Simulation summary

| Formula | Space group | Functional | Remark | Result |
|---|---|---|---|---|
| triclinic MgTi3O4 (magnesium titanium oxide) | P-1, #2 | r2SCAN+U | - | conventional cell volume (64 atoms) 686.1 Å³; volume per atom 10.72 Å³ |
| tetragonal Cd-In-Bi compound Cd2InBi | P4/mmm, #123 | r2SCAN meta-GGA | - | conventional cell volume (Z = 1) 104.2 Å³ |
| monoclinic ZrSeS2 | Pm, #6 | PET-OMAD-S+D3(BJ) (machine-learned potential) | - | conventional cell volume (8 atoms) 161.5 Å³; volume per atom 20.19 Å³ |
| monoclinic NaInSi2O6 | C2/c, #15 | HSE06 hybrid DFT | - | conventional cell volume 469.2 Å³; number of formula units Z 4; volume per atom 11.73 Å³ |
| monoclinic Hf-Pt-Zn compound HfPtZn | P21/m, #11 | TM | - | conventional cell volume (Z = 2) 100.3 Å³ |
| cubic K2Pb2Se3 (potassium lead selenide) | I213, #199 | r2SCAN meta-GGA | - | conventional cell volume 869.7 Å³; number of formula units Z 4 |
| tetragonal CuInGeTe4 | I-4, #82 | r2SCAN+rVV10 | - | conventional cell volume 439.9 Å³; number of formula units Z 2; volume per atom 31.42 Å³ |
| rhombohedral LuBiO3 (lutetium bismuth oxide) | R3c, #161 | r2SCAN meta-GGA | - | conventional cell volume (hexagonal axes, 30 atoms) 457.5 Å³; volume per atom 15.25 Å³ |
| orthorhombic MgLaNO | Pmc21, #26 | SevenNet-0 (machine-learned potential) | - | conventional cell volume (8 atoms) 133.9 Å³ |
| monoclinic Li-Au-Zn compound Li3AuZn | C2/c, #15 | HSE06 hybrid DFT | - | conventional cell volume 305.5 Å³; number of formula units Z 4; volume per atom 15.28 Å³ |
| tetragonal TeCl2 | P42/mnm, #136 | r2SCAN+D3(BJ) | doubtful | conventional cell volume (6 atoms) 234.0 Å³; volume per atom 39.01 Å³ |
| triclinic W-Os-Ir compound W14Os3Ir15 | P1, #1 | r2SCAN meta-GGA | - | conventional cell volume 472.3 Å³; number of atoms in the cell 32 |
| chalcopyrite AgAlTe2 | - | DFT (PBEsol) | - | conventional cell volume (16 atoms) 478.6 Å³ |
| tetragonal NbTe4 (niobium telluride) | P4/mcc, #124 | r2SCAN+rVV10 | - | conventional cell volume (Z = 2) 294.4 Å³ |
| hexagonal GdZnGe (gadolinium zinc germanide) | P63/mmc, #194 | r2SCAN meta-GGA | - | conventional cell volume (12 atoms) 247.3 Å³; volume per atom 20.61 Å³ |
| rhombohedral FrNbF6 (francium niobium fluoride) | R-3, #148 | DFT (PBEsol) | - | conventional cell volume (hexagonal axes, Z = 3) 474.4 Å³ |
| monoclinic Na2Al2S3Te | C2, #5 | MACE-MPA-0 (machine-learned potential) | - | conventional cell volume 407.1 Å³; number of formula units Z 2; volume per atom 25.45 Å³ |
| orthorhombic W-Ni-Ir compound WNiIr | Imm2, #44 | r2SCAN meta-GGA | - | conventional cell volume 81.06 Å³; number of atoms in the cell 6 |
| Zr2C | Pnma | r2SCAN meta-GGA | - | conventional cell volume 208.0 Å³; number of formula units Z 4 |
| monoclinic ordered Rb0.5K0.5HoS2 | C2/m, #12 | DFT (PBE) | - | conventional cell volume (16 atoms) 431.2 Å³ |
| trigonal HfW2CN2 | P3m1, #156 | SevenNet-0 (machine-learned potential) | doubtful: it relaxed to a cell whose proportions differ from the given one's by over 8% | conventional cell volume (6 atoms) 65.87 Å³; volume per atom 10.98 Å³ |
| tetragonal Sr2ZrPtO6 (strontium zirconium platinum oxide) | I4/m, #87 | SevenNet-l3i5+D3(BJ) (machine-learned potential) | - | conventional cell volume 264.9 Å³; number of formula units Z 2 |
| AlSb | F-43m | HSE06 hybrid DFT | - | conventional cell volume 234.9 Å³; number of atoms in the cell 8 |
| cubic CdTi2Se4 (cadmium titanium selenide) | Fd-3m, #227 | r2SCAN meta-GGA | - | conventional cell volume (56 atoms) 1331 Å³ |